First-principles data

Crystal, Symmetry, Case, Theory, Remark, Result
Ti3S2Se2Te2, "P3m1, no. 156", -, r²SCAN+D3(BJ), -, lowest ω_opt(Γ) (< 0 if imaginary) 22.60 1/cm
Mg2CdSe2Te, Cmc21, "-3% uniaxial strain along [100], other dimensions held", DFT-PBEsol, -, lowest ω_opt(Γ) (< 0 if imaginary) 33.49 1/cm; one-third of the trace of the high-frequency dielectric tensor 5.870; orientationally averaged refractive index in the long-wavelength limit 2.423
BaSr, "Cmmm, no. 65", -, DFT-PBEsol, -, lowest ω_opt(Γ) (< 0 if imaginary) 31.20 1/cm; λ 0.219; electronic mean free path at T = 300 K 11.69 nm
Ru2Al3, "I4/mmm, no. 139", -4.5% biaxial strain in the (110) plane, DFT-PBEsol, -, lowest ω_opt(Γ) (< 0 if imaginary) 134.9 1/cm
Al5AsSb4, "I-4, no. 82", at 1 GPa, DFT-PBEsol, -, lowest ω_opt(Γ) (< 0 if imaginary) 77.83 1/cm; average κL at 300 K 27.32 W/m·K; κL perpendicular to c at 300 K 27.66 W/m·K; c-axis component of the lattice thermal conductivity tensor at 300 K 26.65 W/m·K; Tr(κL)/3 at 300 K with zero isotopic mass variance 27.72 W/m·K
Zn3SeTe2, "P3m1, no. 156", -, Stillinger-Weber (force field), -, lowest ω_opt(Γ) (< 0 if imaginary) 54.82 1/cm
Tl4As3Bi, "P-43m, no. 215", -, DFT-PBEsol, -, lowest ω_opt(Γ) (< 0 if imaginary) 18.16 1/cm
LaScS3, Cmcm, -, DFT-PBEsol, -, lowest ω_opt(Γ) (< 0 if imaginary) 85.14 1/cm
LiO, P42/mnm, "+1.6% uniaxial strain along [100], other dimensions held", DFT (r2SCAN), -, lowest ω_opt(Γ) (< 0 if imaginary) 129.9 1/cm
Cu4ZnGe2, "P4/mmm, no. 123", -, DFT-PBEsol, -, lowest ω_opt(Γ) (< 0 if imaginary) 32.14 1/cm
Fe4SbAs, "Imma, no. 74", -, DFT (r2SCAN), -, lowest ω_opt(Γ) (< 0 if imaginary) 93.09 1/cm
Ga2AlP3, "C222, no. 21", -, DFT-PBEsol, -, lowest ω_opt(Γ) (< 0 if imaginary) 94.95 1/cm; average κL at 300 K 41.55 W/m·K; Tr(κL)/3 at 300 K with zero isotopic mass variance 42.39 W/m·K
TaVMn4Ga2, "I4/mmm, no. 139", -, DFT (r2SCAN), doubtful, lowest ω_opt(Γ) (< 0 if imaginary) 79.30 1/cm
Cd4S2SeTe, "P-4m2, no. 115", -, DFT-PBEsol, -, lowest ω_opt(Γ) (< 0 if imaginary) 31.93 1/cm; average κL at 300 K 4.554 W/m·K; κL perpendicular to c at 300 K 5.034 W/m·K; c-axis component of the lattice thermal conductivity tensor at 300 K 3.593 W/m·K; Tr(κL)/3 at 300 K with zero isotopic mass variance 4.624 W/m·K
Cd7HgS8, "P3m1, no. 156", -, DFT-PBEsol, -, lowest ω_opt(Γ) (< 0 if imaginary) 18.31 1/cm
B5P2AsBi2, C2, at 20 GPa, DFT (r2SCAN), -, lowest ω_opt(Γ) (< 0 if imaginary) 130.0 1/cm; one-third of the trace of the high-frequency dielectric tensor 11.38; orientationally averaged refractive index in the long-wavelength limit 3.374
LiLa2AuO2Se2, "P-4m2, no. 115", +2.4% biaxial strain in the (001) plane, r²SCAN+D3(BJ)-ATM, -, lowest ω_opt(Γ) (< 0 if imaginary) 18.96 1/cm; one-third of the trace of the high-frequency dielectric tensor 6.911; orientationally averaged refractive index in the long-wavelength limit 2.629
Cu2MgTiS2Se2, Fmm2, -, PET-OMat-S+D3(BJ) (machine-learned potential), -, lowest ω_opt(Γ) (< 0 if imaginary) 49.13 1/cm
Sr2CuO2F2, "I4/mmm, no. 139", -, hybrid DFT (HSE06), -, lowest ω_opt(Γ) (< 0 if imaginary) -25.59 1/cm
RbSnP, "R3m, no. 160", -, PET-MAD-S 1.6 (machine-learned potential), -, lowest ω_opt(Γ) (< 0 if imaginary) 77.73 1/cm; average κL at 300 K 4.963 W/m·K; κL perpendicular to c at 300 K 6.040 W/m·K; c-axis component of the lattice thermal conductivity tensor at 300 K 2.807 W/m·K; Tr(κL)/3 at 300 K with zero isotopic mass variance 5.256 W/m·K
Ca3AuN, "Pm-3m, no. 221", -, PET-MAD-S 1.6 (machine-learned potential), -, lowest ω_opt(Γ) (< 0 if imaginary) 69.06 1/cm
TaSiCSn, "R3m, no. 160", -, hybrid DFT (HSE06), -, lowest ω_opt(Γ) (< 0 if imaginary) 52.16 1/cm
Zr2GaC MAX phase, -, -, hybrid DFT (HSE06), -, lowest ω_opt(Γ) (< 0 if imaginary) 69.04 1/cm
MnInGaTe4, "I-4, no. 82", -, PET-OMat-S (machine-learned potential), not the ground state, lowest ω_opt(Γ) (< 0 if imaginary) 47.69 1/cm
NiSnF6, "R-3, no. 148", -, DFT (r2SCAN), -, lowest ω_opt(Γ) (< 0 if imaginary) 134.4 1/cm
In4NP2Sb, P-4m2, -, SevenNet-l3i5 (machine-learned potential), -, lowest ω_opt(Γ) (< 0 if imaginary) 45.44 1/cm
MnMoF6, R-3, -, DFT (r2SCAN), "doubtful: the run may have ended in a false, metastable or unconverged electronic or spin state", lowest ω_opt(Γ) (< 0 if imaginary) -826.3 1/cm
Ca4ZnPb2, "R-3m, no. 166", -, PET-MAD-S 1.6 (machine-learned potential), -, lowest ω_opt(Γ) (< 0 if imaginary) 52.01 1/cm
SiSn, "P63mc, no. 186", -, DFT (r2SCAN), -, lowest ω_opt(Γ) (< 0 if imaginary) 30.37 1/cm
TaNbPt2, C2/m, -, DFT (r2SCAN), -, lowest ω_opt(Γ) (< 0 if imaginary) 68.61 1/cm
F (elemental fluorine), "R-3m, no. 166", at 2 GPa, HSE06+D3, -, lowest ω_opt(Γ) (< 0 if imaginary) 32.75 1/cm
MgCdHgSe3, "C2221, no. 20", -, DFT-PBEsol, -, lowest ω_opt(Γ) (< 0 if imaginary) 19.01 1/cm